First-principles data

When n-type conduction in AgP3Se6 (C2) is calculated with HSE06+SOC, the Seebeck coefficient S at T = 900 K and doping concentration 1e+18 cm⁻³ is -656 uV/K, the Seebeck coefficient S at T = 900 K and doping concentration 1e+19 cm⁻³ is -458 uV/K, the Seebeck coefficient S at T = 900 K and doping concentration 1e+20 cm⁻³ is -268 uV/K and the Seebeck coefficient S at T = 900 K and doping concentration 1e+21 cm⁻³ is -109 uV/K. We ran HSE06+SOC on n-type conduction in PdSb2S4 (P2_1/c) and found that its Seebeck coefficient S at T = 900 K and doping concentration 1e+18 cm⁻³ is -753 uV/K, its Seebeck coefficient S at T = 900 K and doping concentration 1e+19 cm⁻³ is -557 uV/K, its Seebeck coefficient S at T = 900 K and doping concentration 1e+20 cm⁻³ is -359 uV/K and its Seebeck coefficient S at T = 900 K and doping concentration 1e+21 cm⁻³ is -165 uV/K. We ran r2SCAN+SOC on n-type conduction in monoclinic BiScO3 and found that its Seebeck coefficient S at T = 900 K and doping concentration 1e+18 cm⁻³ is -594 uV/K, its Seebeck coefficient S at T = 900 K and doping concentration 1e+19 cm⁻³ is -397 uV/K, its Seebeck coefficient S at T = 900 K and doping concentration 1e+20 cm⁻³ is -211 uV/K and its Seebeck coefficient S at T = 900 K and doping concentration 1e+21 cm⁻³ is -87 uV/K. When electrons in ZnGe2F6 (C2/c) is calculated with r2SCAN+SOC, the Seebeck coefficient S at T = 900 K and doping concentration 1e+18 cm⁻³ is -810 uV/K, the Seebeck coefficient S at T = 900 K and doping concentration 1e+19 cm⁻³ is -611 uV/K, the Seebeck coefficient S at T = 900 K and doping concentration 1e+20 cm⁻³ is -412 uV/K and the Seebeck coefficient S at T = 900 K and doping concentration 1e+21 cm⁻³ is -211 uV/K. We ran HSE06+SOC on n-type conduction in AgMg2GaS4 (I-42m) and found that its Seebeck coefficient S at T = 900 K and doping concentration 1e+18 cm⁻³ is -456 uV/K, its Seebeck coefficient S at T = 900 K and doping concentration 1e+19 cm⁻³ is -262 uV/K and its Seebeck coefficient S at T = 900 K and doping concentration 1e+20 cm⁻³ is -101 uV/K. We ran HSE06+SOC on n-type conduction in Ag5(PO4)Se (P4/nmm) and found that its Seebeck coefficient S at T = 900 K and doping concentration 1e+18 cm⁻³ is -496 uV/K, its Seebeck coefficient S at T = 900 K and doping concentration 1e+19 cm⁻³ is -301 uV/K and its Seebeck coefficient S at T = 900 K and doping concentration 1e+20 cm⁻³ is -131 uV/K. When p-type transport in AgBF4 (Pnma) is calculated with HSE06+SOC (remark: The holes are so heavy that they may hop rather than move in bands, which the calculation assumes), the Seebeck coefficient S at T = 900 K and doping concentration 1e+18 cm⁻³ is 908 uV/K, the Seebeck coefficient S at T = 900 K and doping concentration 1e+19 cm⁻³ is 710 uV/K, the Seebeck coefficient S at T = 900 K and doping concentration 1e+20 cm⁻³ is 512 uV/K and the Seebeck coefficient S at T = 900 K and doping concentration 1e+21 cm⁻³ is 313 uV/K. We ran HSE06+SOC on n-type conduction in rankinite (Ca3Si2O7) and found that its Seebeck coefficient S at T = 900 K and doping concentration 1e+18 cm⁻³ is -553 uV/K, its Seebeck coefficient S at T = 900 K and doping concentration 1e+19 cm⁻³ is -356 uV/K and its Seebeck coefficient S at T = 900 K and doping concentration 1e+20 cm⁻³ is -172 uV/K. When p-type transport in Y3InO6 (R-3) is calculated with r2SCAN+SOC, the Seebeck coefficient S at T = 900 K and doping concentration 1e+18 cm⁻³ is 828 uV/K, the Seebeck coefficient S at T = 900 K and doping concentration 1e+19 cm⁻³ is 630 uV/K, the Seebeck coefficient S at T = 900 K and doping concentration 1e+20 cm⁻³ is 431 uV/K and the Seebeck coefficient S at T = 900 K and doping concentration 1e+21 cm⁻³ is 232 uV/K. We ran r2SCAN+SOC on p-type transport in K2CuTaSe4 (Fddd) and found that its Seebeck coefficient S at T = 900 K and doping concentration 1e+18 cm⁻³ is 781 uV/K, its Seebeck coefficient S at T = 900 K and doping concentration 1e+19 cm⁻³ is 583 uV/K, its Seebeck coefficient S at T = 900 K and doping concentration 1e+20 cm⁻³ is 385 uV/K and its Seebeck coefficient S at T = 900 K and doping concentration 1e+21 cm⁻³ is 192 uV/K. We ran r2SCAN+SOC on n-type conduction in Sr5Sb3F (I4/mcm) (remark: The undoped crystal's own electrons and holes change the coefficient by 10 μV/K or more up to 10¹⁸ per cm³ at 900 K, and the second set's often at heavier doping and lower temperature too. Those values hang on the gap, and on giving electrons and holes the same relaxation time. r2SCAN usually makes a gap too narrow. HSE06 gives these bands a gap of 0.99 eV) and found that its Seebeck coefficient S at T = 900 K and doping concentration 1e+18 cm⁻³ is -413 uV/K, its Seebeck coefficient S at T = 900 K and doping concentration 1e+19 cm⁻³ is -454 uV/K, its Seebeck coefficient S at T = 900 K and doping concentration 1e+20 cm⁻³ is -265 uV/K and its Seebeck coefficient S at T = 900 K and doping concentration 1e+21 cm⁻³ is -96 uV/K. We ran HSE06+SOC on holes in Ag2In2TeS3 (C2) and found that its Seebeck coefficient S at T = 900 K and doping concentration 1e+18 cm⁻³ is 722 uV/K, its Seebeck coefficient S at T = 900 K and doping concentration 1e+19 cm⁻³ is 526 uV/K, its Seebeck coefficient S at T = 900 K and doping concentration 1e+20 cm⁻³ is 334 uV/K and its Seebeck coefficient S at T = 900 K and doping concentration 1e+21 cm⁻³ is 165 uV/K. We ran r2SCAN+SOC on n-type conduction in Ga4SnSb2Se (I-42m) (remark: The undoped crystal's own electrons and holes change the coefficient by 10 μV/K or more up to 10¹⁸ per cm³ at 600 K and up to 10¹⁹ at 900 K, and the second set's often at heavier doping and lower temperature too. Those values hang on the gap, and on giving electrons and holes the same relaxation time. r2SCAN usually makes a gap too narrow. HSE06 gives these bands a gap of 0.59 eV) and found that its Seebeck coefficient S at T = 900 K and doping concentration 1e+18 cm⁻³ is -172 uV/K, its Seebeck coefficient S at T = 900 K and doping concentration 1e+19 cm⁻³ is -234 uV/K and its Seebeck coefficient S at T = 900 K and doping concentration 1e+20 cm⁻³ is -138 uV/K. We ran HSE06+SOC on n-type conduction in GeRuSe (Pmn2_1) and found that its Seebeck coefficient S at T = 900 K and doping concentration 1e+18 cm⁻³ is -593 uV/K, its Seebeck coefficient S at T = 900 K and doping concentration 1e+19 cm⁻³ is -473 uV/K, its Seebeck coefficient S at T = 900 K and doping concentration 1e+20 cm⁻³ is -282 uV/K and its Seebeck coefficient S at T = 900 K and doping concentration 1e+21 cm⁻³ is -122 uV/K. When holes in In2(CN2)3 (R-3c) is calculated with r2SCAN+SOC, the Seebeck coefficient S at T = 900 K and doping concentration 1e+18 cm⁻³ is 815 uV/K, the Seebeck coefficient S at T = 900 K and doping concentration 1e+19 cm⁻³ is 617 uV/K, the Seebeck coefficient S at T = 900 K and doping concentration 1e+20 cm⁻³ is 418 uV/K and the Seebeck coefficient S at T = 900 K and doping concentration 1e+21 cm⁻³ is 220 uV/K. When n-type conduction in Li6O(PO4)Br (F-43m) is calculated with r2SCAN+SOC, the Seebeck coefficient S at T = 900 K and doping concentration 1e+18 cm⁻³ is -560 uV/K, the Seebeck coefficient S at T = 900 K and doping concentration 1e+19 cm⁻³ is -363 uV/K and the Seebeck coefficient S at T = 900 K and doping concentration 1e+20 cm⁻³ is -177 uV/K.